Calculated properties

| crystal | symmetry | method | result |
|---|---|---|---|
| orthorhombic tin monosulfide | Pnma | RPBE | unit cell volume 232.8 Å³; number of atoms in the cell 8 |
| Ta2SiGe | Pmc21 | r2SCAN | unit cell volume 127.1 Å³; number of atoms in the cell 8; volume per atom 15.88 Å³ |
| tetragonal Ba2 O6 Pb1 Sn1 | P4/mmm | PBE | unit cell volume 156.3 Å³; number of formula units Z 1 |
| Mn2Pd3Au4 | C2/m | r2SCAN | unit cell volume (Z = 2) 288.7 Å³ |
| ScCoGa5 | P4/mmm | LDA | unit cell volume (7 atoms) 105.0 Å³ |
| CaCl2-type CaBr2 | Pnnm | PET-OMat-S (machine-learned potential) | unit cell volume 206.6 Å³; number of formula units Z 2 |
| monoclinic Cd30 S11 Se21 Sn1 | Cm | r2SCAN | unit cell volume 3489 Å³; number of formula units Z 2; volume per atom 27.69 Å³ |
| rhombohedral Al5 As2 Ga2 Sb5 | R3m | PBEsol | unit cell volume (hexagonal axes, Z = 3) 1140 Å³ |
| orthorhombic Pd2 Ra3 S1 | Cmmm | r2SCAN | unit cell volume (Z = 2) 419.9 Å³ |
| orthorhombic Au1 Cu1 Pt1 Zn1 | Pmmm | SevenNet-l3i5 (machine-learned potential) | unit cell volume (Z = 1) 59.34 Å³; volume per atom 14.84 Å³ |
| monoclinic N4 Si2 Ti1 | Cc | PET-OMAD-S (machine-learned potential) | unit cell volume 289.6 Å³; number of formula units Z 4; volume per atom 10.34 Å³ |
| cubic Cu1 Pd6 Te1 | Fm3̄m | r2SCAN | unit cell volume 492.2 Å³; number of atoms in the cell 32 |
| orthorhombic Au1 Sn2 | Pnnm | HISS+SOC | unit cell volume 148.2 Å³; number of formula units Z 2 |
| orthorhombic Ag1 Ga1 S1 Se1 | I2₁2₁2₁ | PET-MAD-S 1.6 (machine-learned potential) | unit cell volume (Z = 4) 369.3 Å³; volume per atom 23.08 Å³ |
| monoclinic Ag1 La2 O1 P2 | C2/m | r2SCAN | unit cell volume (24 atoms) 509.2 Å³ |
| CsUVO6 | P21/c | r2SCAN | unit cell volume (36 atoms) 635.0 Å³; volume per atom 17.64 Å³ |